Simulation summary

| formula | space group | system | theory | remark | result |
|---|---|---|---|---|---|
| tetragonal CePdIn$_{5}$ | P4/mmm, No. 123 | - | r²SCAN | - | formation energy relative to the convex hull 0.0 meV per atom; cohesive energy E$_{c}$ 3.42 eV/atom; density of states at the Fermi level 0.54 per eV per atom; unrenormalized Sommerfeld coefficient γ$_{0}$ 8.89 mJ/(mol K²); calculated density 8.08 g/cm^3 |
| trigonal Eu$_{3}$O(OH)$_{4}$ | P$\bar{3}$m1, No. 164 | - | r2SCAN+rVV10 | - | formation energy relative to the convex hull 78 meV per atom; cohesive energy E$_{c}$ 4.67 eV/atom; density of states at the Fermi level 0.20 per eV per atom; unrenormalized Sommerfeld coefficient γ$_{0}$ 5.6 mJ/(mol K²); calculated density 5.78 g/cm^3 |
| monoclinic Na$_{4}$NiO$_{3}$ | Cc, No. 9 | element: Ni | harmonic phonons (r2SCAN+U, with PBEsol+U's Born charges) | - | r2SCAN+U top-to-bottom frequency ratio of the first phonon gap (1 if gapless) 1.03; zero-point energy (r2SCAN+U) 48.4 meV per atom; vibrational contribution to the entropy at T = 298 K from r2SCAN with a Hubbard U correction 202.4 J/(mol K); phonon heat capacity at 298 K in the harmonic approximation (r2SCAN+U) 171.2 J/(mol K); centroid of the Ni partial vibrational DOS (r2SCAN+U) 195 cm-1; Ni mean force constant ⟨F⟩ from r2SCAN+U 208 N/m |
| monoclinic Ba$_{3}$CrHf$_{2}$O$_{9}$ | C2/m, No. 12 | - | r2SCAN+U | - | constant-volume heat capacity at 50 K 60 J/(mol K); constant-volume heat capacity at 100 K 148 J/(mol K); constant-volume heat capacity at 200 K 258 J/(mol K); constant-volume heat capacity at 298 K 308 J/(mol K); constant-volume heat capacity at 600 K 354 J/(mol K); constant-volume heat capacity at 1000 K 366 J/(mol K) |
| TaFeCoAl | F-43m | - | r²SCAN | - | formation energy relative to the convex hull 15 meV per atom; cohesive energy E$_{c}$ 5.61 eV/atom; density of states at the Fermi level 0.26 per eV per atom; unrenormalized Sommerfeld coefficient γ$_{0}$ 2.44 mJ/(mol K²); calculated density 10.29 g/cm^3; formation enthalpy with spin-orbit coupling -0.382 eV/atom |
| rhombohedral CeYAs$_{2}$ | R$\bar{3}$m, No. 166 | - | r2SCAN+rVV10 | - | formation energy relative to the convex hull 2 meV per atom; cohesive energy E$_{c}$ 5.48 eV/atom; density of states at the Fermi level 0.65 per eV per atom; unrenormalized Sommerfeld coefficient γ$_{0}$ 6.12 mJ/(mol K²); calculated density 6.05 g/cm^3 |
| Sr2MgAu7 | P-4m2 | - | r²SCAN | - | formation energy relative to the convex hull 66 meV per atom; cohesive energy E$_{c}$ 3.50 eV/atom; density of states at the Fermi level 0.45 per eV per atom; unrenormalized Sommerfeld coefficient γ$_{0}$ 10.7 mJ/(mol K²); calculated density 11.63 g/cm^3; formation enthalpy with spin-orbit coupling -0.576 eV/atom |
| tetragonal ordered Hf$_{0.5}$Zr$_{4.5}$Sn | P4/mmm, No. 123 | - | r²SCAN | - | formation energy relative to the convex hull 47 meV per atom; cohesive energy E$_{c}$ 5.58 eV/atom; density of states at the Fermi level 1.10 per eV per atom; unrenormalized Sommerfeld coefficient γ$_{0}$ 15.48 mJ/(mol K²); calculated density 7.56 g/cm^3; formation enthalpy with spin-orbit coupling -0.243 eV/atom |
| amorphous Si91La9 oxide | - | - | r2SCAN+rVV10 | a learned potential made the glass; the cells have voids | phonon entropy S$_{ph}$ (T = 300 K) 1.80 k_B per atom; zero-point energy 101 meV per atom |
| tetragonal Mg$_{4}$PdIn$_{3}$ | P4/mmm, No. 123 | - | r²SCAN | - | formation energy relative to the convex hull 12 meV per atom; cohesive energy E$_{c}$ 2.56 eV/atom; density of states at the Fermi level 0.36 per eV per atom; unrenormalized Sommerfeld coefficient γ$_{0}$ 6.80 mJ/(mol K²); calculated density 5.46 g/cm^3 |
| monoclinic Cu$_{2}$Ge(PO$_{4}$)$_{2}$(OH)$_{2}$·4H$_{2}$O | P2$_{1}$/c, No. 14 | - | r²SCAN | - | constant-volume heat capacity at 50 K 58 J/(mol K); constant-volume heat capacity at 100 K 160 J/(mol K); constant-volume heat capacity at 200 K 307 J/(mol K); constant-volume heat capacity at 298 K 400 J/(mol K); constant-volume heat capacity at 600 K 539 J/(mol K); constant-volume heat capacity at 1000 K 609 J/(mol K) |
| tetragonal WVO$_{4}$ | I4$_{1}$md, No. 109 | uniaxial strain ε = +1.5% along [100] | PBEsol+DMFT | - | electronic heat capacity coefficient 11.118 mJ/(mol K²) |
| monoclinic CsRbWS$_{4}$ | P2$_{1}$/m, No. 11 | - | r2SCAN+rVV10 | - | vib. entropy (50 K) 59.5 J/(mol K); vib. entropy (100 K) 127.4 J/(mol K); vib. entropy (200 K) 219.1 J/(mol K); vib. entropy (298 K) 280.7 J/(mol K); vib. entropy (600 K) 396.2 J/(mol K); vib. entropy (1000 K) 484.4 J/(mol K) |
| rhombohedral AgPd$_{2}$Rh$_{3}$Se$_{8}$ | R3m, No. 160 | - | r²SCAN | - | formation energy relative to the convex hull 25 meV per atom; cohesive energy E$_{c}$ 3.82 eV/atom; density of states at the Fermi level 0.61 per eV per atom; unrenormalized Sommerfeld coefficient γ$_{0}$ 20.2 mJ/(mol K²); calculated density 7.19 g/cm^3 |
| Y3PdGa3 | C2/m | - | r²SCAN | - | formation energy relative to the convex hull 16 meV per atom; cohesive energy E$_{c}$ 4.39 eV/atom; density of states at the Fermi level 0.49 per eV per atom; unrenormalized Sommerfeld coefficient γ$_{0}$ 8.05 mJ/(mol K²); calculated density 6.23 g/cm^3 |
| hexagonal Y$_{3}$Co$_{2}$In$_{3}$ | P$\bar{6}$2m, No. 189 | - | PBEsol+DMFT | - | electronic heat capacity coefficient 20.144 mJ/(mol K²) |